DFT (r2SCAN) run on C15 HfCo2 [Fd-3m] finished: cell volume V = 327.1 Å³, number of atoms in the cell = 24
r2SCAN+D3(BJ) run on HfO2 [P-3m1] finished: cell volume V = 41.68 Å³, number of formula units Z = 1
r2SCAN+rVV10 run on tetragonal Ta2S [P4/nmm] finished: cell volume V (6 atoms) = 101.4 Å³, volume per atom = 16.90 Å³
TM run on CaNi2Ge2 [I4/mmm] finished: cell volume V = 160.3 Å³, number of atoms in the cell = 10
r2SCAN+rVV10 run on orthorhombic ErYSeO6 [P212121] finished: cell volume V (Z = 4) = 434.2 Å³
PET-MAD-S 1.6+D3(BJ) (machine-learned potential) run on W2Mo2S5Se3 [Cm] finished: cell volume V = 452.5 Å³, number of formula units Z = 2, volume per atom = 18.85 Å³
DFT (r2SCAN) run on trigonal CsEuCr2O8 [P-3m1] finished: cell volume V = 243.0 Å³, number of formula units Z = 1
r2SCAN+U run on monoclinic Mn3Fe2O8 [C2/m] finished: cell volume V (Z = 2) = 300.3 Å³